Calculated properties

MgCu3Ga3 (space group R-3) by r2SCAN → real part of the relative permittivity at 633 nm 9.8, absorptive part ε_2 of the complex permittivity for 633 nm light 17
rhombohedral Sc4Cu2AgGa (space group #166) by r2SCAN → real part of the relative permittivity at 633 nm 0.36, absorptive part ε_2 of the complex permittivity for 633 nm light 11
orthorhombic Sc3Ru4Al (space group #47) by r2SCAN → real part of the relative permittivity at 633 nm -0.86, absorptive part ε_2 of the complex permittivity for 633 nm light 6.8
monoclinic Sc3AuN (space group #15) by r2SCAN → real part of the relative permittivity at 633 nm 5.4, absorptive part ε_2 of the complex permittivity for 633 nm light 11
cubic MgIrBi (space group #216) by r2SCAN → real part of the relative permittivity at 633 nm -3.5, absorptive part ε_2 of the complex permittivity for 633 nm light 15
orthorhombic TaNiAs (space group #62) by r2SCAN → real part of the relative permittivity at 633 nm 4.8, absorptive part ε_2 of the complex permittivity for 633 nm light 19
orthorhombic Ag3BS4 (space group #31) by r2SCAN → real part of the relative permittivity at 633 nm -0.47, absorptive part ε_2 of the complex permittivity for 633 nm light 2.4
Mg5Ga2 (space group C2/c) by r2SCAN → real part of the relative permittivity at 633 nm -18, absorptive part ε_2 of the complex permittivity for 633 nm light 37
Hf3RhPd2Ga3 (space group P-6) by r2SCAN → real part of the relative permittivity at 633 nm 11, absorptive part ε_2 of the complex permittivity for 633 nm light 26
tetragonal Ca2Ag3Zn5 (space group #115) by r2SCAN → real part of the relative permittivity at 633 nm -20, absorptive part ε_2 of the complex permittivity for 633 nm light 9.7
Rb2Zn2SbAs (space group P-6m2) by r2SCAN+rVV10 → real part of the relative permittivity at 633 nm 12, absorptive part ε_2 of the complex permittivity for 633 nm light 4.5
orthorhombic La2Rh2AuSi3 (space group #38) by r2SCAN → real part of the relative permittivity at 633 nm 2.1, absorptive part ε_2 of the complex permittivity for 633 nm light 14
hexagonal SmCo4B (space group #191) by r2SCAN → real part of the relative permittivity at 633 nm -4.6, absorptive part ε_2 of the complex permittivity for 633 nm light 23
tetragonal Zr2Zn (space group #139) by r2SCAN → real part of the relative permittivity at 633 nm 1.1, absorptive part ε_2 of the complex permittivity for 633 nm light 23
Sr2Pd3CuSn4 (space group P-4m2) by r2SCAN → real part of the relative permittivity at 633 nm -10, absorptive part ε_2 of the complex permittivity for 633 nm light 9.3
Sb2AsTe (space group R-3m) by r2SCAN+rVV10 → real part of the relative permittivity at 633 nm -37, absorptive part ε_2 of the complex permittivity for 633 nm light 13
rhombohedral SrMg2Zn2Si2 (space group #166) by r2SCAN → real part of the relative permittivity at 633 nm 8.0, absorptive part ε_2 of the complex permittivity for 633 nm light 15
tetragonal Ba2Ag7Zn (space group #115) by r2SCAN → real part of the relative permittivity at 633 nm -12, absorptive part ε_2 of the complex permittivity for 633 nm light 16
Cs2AgAuCl6 (space group Fm-3m) by r2SCAN+rVV10 → real part of the relative permittivity at 633 nm -0.24, absorptive part ε_2 of the complex permittivity for 633 nm light 1.6
tetragonal ScGa2Ge (space group #123) by r2SCAN → real part of the relative permittivity at 633 nm -12, absorptive part ε_2 of the complex permittivity for 633 nm light 27
orthorhombic YPdAg2 (space group #63) by r2SCAN → real part of the relative permittivity at 633 nm -6.1, absorptive part ε_2 of the complex permittivity for 633 nm light 12
orthorhombic SrPdSn4 (space group #63) by r2SCAN → real part of the relative permittivity at 633 nm -16, absorptive part ε_2 of the complex permittivity for 633 nm light 21
tetragonal Sr2PdPtN (space group #123) by r2SCAN → real part of the relative permittivity at 633 nm 1.0, absorptive part ε_2 of the complex permittivity for 633 nm light 14
orthorhombic NiBi3 (space group #62) by r2SCAN+rVV10 → real part of the relative permittivity at 633 nm -0.34, absorptive part ε_2 of the complex permittivity for 633 nm light 25
Mg2TiRh4In (space group P4/mmm) by r2SCAN → real part of the relative permittivity at 633 nm 5.2, absorptive part ε_2 of the complex permittivity for 633 nm light 22
LaRhAl11 (space group C2/m) by r2SCAN → real part of the relative permittivity at 633 nm -22, absorptive part ε_2 of the complex permittivity for 633 nm light 30
monoclinic La3Pd4Zn4 (space group #12) by r2SCAN → real part of the relative permittivity at 633 nm -8.6, absorptive part ε_2 of the complex permittivity for 633 nm light 12
tetragonal Y4BSe2S (space group #119) by r2SCAN → real part of the relative permittivity at 633 nm 2.7, absorptive part ε_2 of the complex permittivity for 633 nm light 7.1
monoclinic CaLaPd (space group #14) by r2SCAN → real part of the relative permittivity at 633 nm -5.5, absorptive part ε_2 of the complex permittivity for 633 nm light 12
Mg2Rh5GeB2 (space group P4/mbm) by r2SCAN → real part of the relative permittivity at 633 nm 5.1, absorptive part ε_2 of the complex permittivity for 633 nm light 17
Sc2AgAu3 (space group P4mm) by r2SCAN → real part of the relative permittivity at 633 nm 9.7, absorptive part ε_2 of the complex permittivity for 633 nm light 20
tetragonal CaAuBi2 (space group #139) by r2SCAN+rVV10 → real part of the relative permittivity at 633 nm -6.2, absorptive part ε_2 of the complex permittivity for 633 nm light 17